Calculated properties

P6/mmm LaCu₂(101̄1) on top of P6₃/mmc Ru(101̄0) by r2SCAN+rVV10 -> work of separation 3.68 J/m², shortest distance across 2.45 Å, contact potential -1.63 eV
CaZnSn (space group P6₃mc) by LDA -> lowest optical phonon at the zone centre (negative if imaginary) 92.27 cm⁻¹